Formula & Space group & Functional & Theoretical minimum direct band gap [eV] & Theoretical energy gap including spin-orbit interaction [eV] & Theoretical smallest direct gap including spin–orbit coupling (SOC) [eV] \\
\hline
Na2PdPtO4 & P2/m & HSE06 & 3.05 & 2.76 & 3.04 \\